Calculated properties

- Sr3CaF8 (I4/mmm): hybrid DFT (HSE06) volume of the conventional unit cell 375.7 Å³, number of formula units Z 2
- rock-salt titanium monocarbide: DFT-LDA volume of the conventional unit cell (8 atoms) 77.14 Å³
- HfZrO4 (HZO) (Pc, #7): PET-OMat-S (machine-learned potential) volume of the conventional unit cell (12 atoms) 142.2 Å³
- InBNP (P3m1, #156): DFT (PBE) volume of the conventional unit cell 56.31 Å³, number of formula units Z 1, volume per atom 14.08 Å³
- ScRh2Sn (I4/mmm, #139): DFT (r2SCAN) volume of the conventional unit cell 131.0 Å³, number of formula units Z 2, volume per atom 16.38 Å³
- Ca2ZrS2Se2 (I4/mmm, #139): DFT (PBEsol) volume of the conventional unit cell 351.4 Å³, number of atoms in the cell 14
- Sc5CoGa4 (P4/mmm): DFT (PBEsol) volume of the conventional unit cell 174.3 Å³, number of formula units Z 1
- nevskite (bismuth monoselenide) (P-3m1, #164): PBE+D3(BJ) volume of the conventional unit cell (Z = 6) 348.3 Å³
- LuHfHO3 (P-1, #2): DFT (r2SCAN) volume of the conventional unit cell 145.2 Å³, number of formula units Z 2, volume per atom 12.10 Å³
- defect chalcopyrite CdGa2Te4 (I-4): PET-OMat-S (machine-learned potential) volume of the conventional unit cell (Z = 2) 473.6 Å³
- Zr3RuZn2 (P4/mmm, #123): r2SCAN+rVV10 volume of the conventional unit cell 106.9 Å³, number of atoms in the cell 6
- LaTi15O24 (R-3): r2SCAN+U volume of the conventional unit cell (hexagonal axes, 120 atoms) 1363 Å³
- InFeB2O6 (R-3, #148): MACE-MPA-0 (machine-learned potential) (remark: not the ground state) volume of the conventional unit cell (hexagonal axes) 300.9 Å³, number of atoms in the cell 30, volume per atom 10.03 Å³
- MgZr5Co6 (Immm, #71): DFT (r2SCAN) volume of the conventional unit cell 385.4 Å³, number of atoms in the cell 24
- K2EuGeSe5 (P21/c): HSEsol volume of the conventional unit cell (36 atoms) 1024 Å³, volume per atom 28.45 Å³
- KMnCrF6 (Imma, #74): PBE+U volume of the conventional unit cell 599.4 Å³, number of atoms in the cell 36, volume per atom 16.65 Å³